## P63/mmc Tb(10-11) on Fm-3m NaH(100)
r2SCAN+rVV10 results
remark: this method failed a lab check: work of separation
ideal work of separation (W_sep): 0.931 J m-2

## orthorhombic molybdenum nickel boride
r2SCAN results
remark: metallic, and in good metals electrons carry most of the heat
electronic contribution to the thermal conductivity at 300 K (Wiedemann–Franz law): 31 W/m·K
B/G ratio: 1.61
speed of sound (longitudinal): 8.07 km/s
transverse elastic wave velocity v_t: 4.70 km/s
Debye sound velocity v_D: 5.21 km/s
T_D: 715 K
minimum lattice thermal conductivity κ_min: 2.1 W/m·K